Task: estimate the HSE result for the S 2p3/2 level in BiS2 (C2/m, No. 12).
Answer: core-level-to-VBM binding energy difference 160.66 eV

Task: estimate the HSE result for the Ge 3d5/2 core level of thortveitite-type Sc2Ge2O7 (C2/m).
Answer: core-level-to-VBM binding energy difference 27.95 eV